Simulation summary

Task: estimate the DFT-r2SCAN result for Y₃Co₃Ni (Cmcm).
Answer: formation energy from the elements -0.13 eV atom⁻¹